Computed values

Within r2SCAN+SOC, hole transport in rhombohedral Li₅NCl₂ in R3̄m, #166 is found to have a Seebeck coefficient at 300 K (doping 1e+18 per cm³) of 636 μV/K, a Seebeck coefficient at 300 K (doping 1e+19 per cm³) of 437 μV/K, a Seebeck coefficient at 300 K (doping 1e+20 per cm³) of 240 μV/K and a Seebeck coefficient at 300 K (doping 1e+21 per cm³) of 61 μV/K. Hole transport in tetragonal NaAlGe in P4/nmm, #129 was studied in HSE06+SOC, where its Seebeck coefficient at 300 K (doping 1e+18 per cm³) equals 31 μV/K, its Seebeck coefficient at 300 K (doping 1e+19 per cm³) equals 32 μV/K, its Seebeck coefficient at 300 K (doping 1e+20 per cm³) equals 41 μV/K and its Seebeck coefficient at 300 K (doping 1e+21 per cm³) equals 33 μV/K. Hole transport in monoclinic Na₂ZrSe₃ in C2/m, #12 was studied in r2SCAN+SOC, where its Seebeck coefficient at 300 K (doping 1e+18 per cm³) equals 468 μV/K, its Seebeck coefficient at 300 K (doping 1e+19 per cm³) equals 276 μV/K, its Seebeck coefficient at 300 K (doping 1e+20 per cm³) equals 122 μV/K and its Seebeck coefficient at 300 K (doping 1e+21 per cm³) equals 51 μV/K. Within HSE06+SOC, electron transport in tetragonal Ba₂Ca₂P₂Se in I4/mmm, #139 is found to have a Seebeck coefficient at 300 K (doping 1e+18 per cm³) of -390 μV/K, a Seebeck coefficient at 300 K (doping 1e+19 per cm³) of -202 μV/K and a Seebeck coefficient at 300 K (doping 1e+20 per cm³) of -69 μV/K.